DFT results

Crystal, Space group, Case, Theory, Remark, Result
Ca2Al2Hf2O9, Pbcn, "Si on Al's site, in the growth that favours it most", r2SCAN with HSE06 band edges, -, charge-state +1 formation energy (EF at the VB maximum) -4.17 eV; charge-state -1 formation energy (EF at the VB maximum) 8.23 eV
hawleyite (cadmium(II) sulfide), -, "W_i center, at the chemical potential limit most favorable to the defect", r2SCAN with HSE06 band edges, further charges may be stable, charge-state +4 formation energy (EF at the VB maximum) 0.32 eV; charge-state +3 formation energy (EF at the VB maximum) 1.21 eV
Pb5ZrTi4O15 (PZT 20/80), #35, "V_Ti center, 4e site, x = 0, y = 0.3, z = 0.45, in the growth limit that most favours the defect", r2SCAN with HSE06 band edges, further charges may be stable, charge-state +1 formation energy (EF at the VB maximum) 4.52 eV; charge-state 0 formation energy (EF at the VB maximum) 4.87 eV; charge-state -1 formation energy (EF at the VB maximum) 5.43 eV; charge-state -2 formation energy (EF at the VB maximum) 6.45 eV; charge-state -4 formation energy (EF at the VB maximum) 7.10 eV
Ca11Al14O32 (calcium aluminum oxide), #5, "Cl_O center, 4c site (0.22, 0.3, 0.63), most favorable growth conditions for this defect", r2SCAN with HSE06 band edges, further charges may be stable, charge-state +1 formation energy (EF at the VB maximum) -2.37 eV; charge-state 0 formation energy (EF at the VB maximum) 1.77 eV; charge-state -1 formation energy (EF at the VB maximum) 5.84 eV
GeLiSe2, #2, "N_Se center, 2i site, fractional coordinates 0.29, 0.78, 0.4, growth regime where this defect forms most readily", r2SCAN with HSE06 band edges, further charges may be stable, charge-state 0 formation energy (EF at the VB maximum) 2.66 eV; charge-state -1 formation energy (EF at the VB maximum) 3.47 eV
B2BaSe4, #9, "La_Ba center, at the chemical potential limit most favorable to the defect", r2SCAN+rVV10 with HSE06 band edges, further charges may be stable, charge-state +1 formation energy (EF at the VB maximum) 0.00 eV
sillenite Bi12O20Ti, -, "Sn_Bi center, at the chemical potential limit most favorable to the defect", r2SCAN with HSE06 band edges, -, charge-state 0 formation energy (EF at the VB maximum) 1.89 eV; charge-state -1 formation energy (EF at the VB maximum) 3.65 eV
Mg2TiO4, P4122, "Ti on Mg's site, site 4a at 0 0.25 0, in the growth that favours it most", r2SCAN with HSE06 band edges, -, charge-state +2 formation energy (EF at the VB maximum) -7.86 eV; charge-state +1 formation energy (EF at the VB maximum) -4.07 eV; charge-state -1 formation energy (EF at the VB maximum) 4.74 eV
AlN (aluminium nitride), -, "Mg_Al center, at the chemical potential limit most favorable to the defect", r2SCAN with HSE06 band edges, further charges may be stable, charge-state 0 formation energy (EF at the VB maximum) 2.25 eV; charge-state -1 formation energy (EF at the VB maximum) 3.25 eV
orthorhombic lanthanum orthotantalate, -, "F_O center, 4a site, fractional coordinates 0, 0.34, 0.78, growth limit where the defect forms most readily", r2SCAN with HSE06 band edges, "further charges may be stable; The perfect crystal gains by a distortion that a defect or a carrier set off in another calculation, so it is probably unstable at 0 K, and these numbers are for the undistorted form", charge-state +1 formation energy (EF at the VB maximum) -3.59 eV
IrP2 (iridium diphosphide), #14, "As_P center, 4e site, x = 0.34, y = 0.62, z = 0.13, in the growth limit that most favours the defect", r2SCAN with HSE06 band edges, -, charge-state 0 formation energy (EF at the VB maximum) 0.14 eV; charge-state -2 formation energy (EF at the VB maximum) 3.44 eV
CaTi2O5 (calcium titanium oxide), #55, "Ni_Ti center, 4h site at (0.12, 0.64, 0.5), under the most favorable growth conditions for the defect", r2SCAN with HSE06 band edges, further charges may be stable, charge-state -3 formation energy (EF at the VB maximum) 10.38 eV